* Al2Si2S3O3 (space group P1, No. 1): LAK (remark: doubtful: the cell and its end members may not have kept one structure) mixing enthalpy with respect to P-31m AlSiO3 and P-31m AlSiS3 124.5 meV atom⁻¹